Cs$_4$Ce$_3$PuSe$_8$ (space group R$\bar{3}$m) / r2SCAN+rVV10 / net moment 6.00 μB/formula unit
PbThSe (space group I4/mmm) / DFT-r2SCAN / net magnetic moment 0.00 μB/formula unit
W2CrNiB3 (space group Cmcm) / r2SCAN+rVV10 (remark: the magnetic order is undecided) / total magnetic moment 0.00 μB per formula unit
SiO$_2$ (space group P4$_2$/nmc) / DFT-r2SCAN / total spin moment per formula unit 0.00 μB
MnIr2Al4 (space group R-3m) / DFT-PBEsol / magnetic moment per formula unit 3.08 μB
Rb2RuCl5Br (space group I4mm) / DFT-r2SCAN (remark: other calculations of this phase find no net moment) / magnetic moment 2.00 μB/formula unit
MnCo4MgAl2 (space group Pmmm) / r2SCAN+rVV10 (remark: doubtful; another spin order may be lower) / net magnetic moment 4.08 μB per formula unit
Mg$_2$SeS (space group P$\bar{6}$m2) / DFT-r2SCAN / total magnetic moment 0.00 μB/formula unit
BiAlV3 (space group Pm) / r2SCAN+rVV10 / magnetic moment 0.00 μB/formula unit
rhombohedral BiFeO$_3$ / DFT-PBE (remark: not the ground state) / total magnetic moment 3.90 μB/formula unit
CdInSbTe (space group Pmn2$_1$) / r2SCAN+rVV10 / magnetic moment per formula unit 0.00 μB
TmPt$_2$Cu (space group P4/mmm) / DFT-r2SCAN (remark: 4f moments left out) / magnetic moment 0.00 μB per formula unit